{"compound": "Ca5Ga4Al", "space_group": "P4/mmm", "method": "r2SCAN", "EFG tensor eigenvalue Vzz for Al [×10²¹ V/m²]": 0.01}
{"compound": "Np(IO₃)₄", "space_group": "P4₂/n", "method": "r²SCAN+rVV10", "DOS effective mass md* of the conduction band [mₑ]": 12, "effective DOS Nc (T = 300 K) [cm^-3]": 1.1e+21, "ΔE to next CB (same spin) [eV]": 0.00, "absolute energy difference between the majority- and minority-spin conduction band edges [eV]": 0.89, "effective mass of holes [mₑ]": 44, "mdh* [mₑ]": 19}
{"compound": "HfAg₈", "space_group": "I4/mmm", "method": "PBEsol", "enthalpy of formation [eV atom⁻¹]": 0.04}
{"compound": "SmFeC₂", "space_group": "Amm2", "method": "r2SCAN", "bulk modulus B0 [GPa]": 148}